Simulation summary

Compound, Space group, Theory, Remark, Result
AlAs, "Cmc2₁, No. 36", MACE-MPA-0 (machine-learned potential), -, cell volume V (Z = 4) 188.1 Å³
Ta₂CN, "P3̄m1, No. 164", r²SCAN, -, unit cell volume (8 atoms) 89.75 Å³
AgZn₂Al, "Pmmn, No. 59", PET-OMAD-S (machine-learned potential), -, unit cell volume 120.9 Å³; number of atoms in the cell 8
ordered Hf₀.₇₅Zr₀.₂₅Se₂, "C2/m, No. 12", PBE+D3(BJ), -, cell volume V 581.9 Å³; number of atoms in the cell 24
CoAgAu₅, "R3m, No. 160", EAM (force field), -, unit-cell volume (hexagonal axes) 338.9 Å³; number of formula units Z 3; volume per atom 16.14 Å³
WTi2O6, P-31m, PET-OMat-S (machine-learned potential), -, unit cell volume (9 atoms) 99.62 Å³
rutile PtO₂, "P4₂/mnm, No. 136", HSE06+D3, -, unit cell volume (6 atoms) 63.06 Å³; volume per atom 10.51 Å³
LuAuOS, "Cmme, No. 67", SevenNet-0 (machine-learned potential), -, volume of the conventional unit cell (Z = 4) 273.4 Å³
D019 MoCo₃, -, GGA-PBEsol, -, unit cell volume 88.62 Å³; number of atoms in the cell 8; volume per atom 11.08 Å³
Fe₂CrVO₆, "R3, No. 146", r²SCAN, -, "unit cell volume (hexagonal axes, Z = 6) 594.0 Å³"
ordered In₀.₅Al₀.₅P, "P3m1, No. 156", GFN1-xTB (tight binding), -, cell volume V 287.6 Å³; number of atoms in the cell 12
InAl3P2SbAs, Amm2, rVV10, -, unit cell volume (16 atoms) 403.7 Å³; volume per atom 25.23 Å³
CdHg₃S₃Se, "R3m, No. 160", SevenNet-0 (machine-learned potential), -, conventional cell volume (hexagonal axes) 667.3 Å³; number of formula units Z 3; volume per atom 27.80 Å³
In2AsN, P4/mmm, PET-OMAD-S (machine-learned potential), -, unit cell volume (Z = 1) 72.15 Å³; volume per atom 18.04 Å³
LaCo₂GeSi, "I4mm, No. 107", GGA-PBEsol, -, volume of the unit cell (Z = 2) 163.2 Å³; volume per atom 16.32 Å³
Ca₂NH, "Fd3̄m, No. 227", r²SCAN+D3(BJ), -, cell volume V (64 atoms) 998.4 Å³; volume per atom 15.60 Å³
wurtzite-derived orthorhombic ZnSnN₂, "Pna2₁, No. 33", r²SCAN, -, unit-cell volume (Z = 4) 215.5 Å³
KNaMn₄O₉, "C2/m, No. 12", PBE+U, -, conventional cell volume (60 atoms) 750.6 Å³; volume per atom 12.51 Å³
Pd₅BiSe₂, "I4/mmm, No. 139", r²SCAN, -, volume of the conventional unit cell (Z = 2) 317.3 Å³
Pt₄TiSSe₉, "P3m1, No. 156", r²SCAN+rVV10, -, volume of the unit cell (Z = 1) 321.3 Å³; volume per atom 21.42 Å³
Pd20Te7, R-3, r²SCAN, -, "unit cell volume (hexagonal axes, Z = 3) 1394 Å³; volume per atom 17.21 Å³"
PdAuSb4, P4/mmm, GGA-PBEsol, -, volume of the conventional unit cell (6 atoms) 147.2 Å³
SrMg₂PtSn, "I4mm, No. 107", r²SCAN, -, volume of the unit cell (Z = 2) 247.5 Å³
TiNi₂Si₆, "P3̄m1, No. 164", MACE-MPA-0 (machine-learned potential), -, volume of the unit cell (Z = 1) 130.4 Å³
zinc-blende CdO, -, r²SCAN, -, cell volume (8 atoms) 130.5 Å³
Cs₂GeSe₃, "C2/m, No. 12", r²SCAN, -, volume of the conventional unit cell 929.8 Å³; number of formula units Z 4
PtCoOSe, R3m, SevenNet-l3i5 (machine-learned potential), -, volume of the conventional unit cell (hexagonal axes) 170.7 Å³; number of atoms in the cell 12
GdAu, "Cmcm, No. 63", r²SCAN, -, conventional cell volume 195.8 Å³; number of atoms in the cell 8
Sc₂LuAlO₆, "R3, No. 146", GGA-PBE, -, volume of the unit cell (hexagonal axes) 346.6 Å³; number of formula units Z 3
Zr₃MoRu₂Si₃, "Amm2, No. 38", HSE, -, unit cell volume 285.5 Å³; number of atoms in the cell 18
BiRuO₃, "R3c, No. 161", GGA-PBE, -, volume of the conventional unit cell (hexagonal axes) 370.3 Å³; number of formula units Z 6
CuWS₄, "P2/c, No. 13", WC, doubtful: it relaxed to a cell whose proportions differ from the given one's by over 8%, conventional cell volume (Z = 2) 204.3 Å³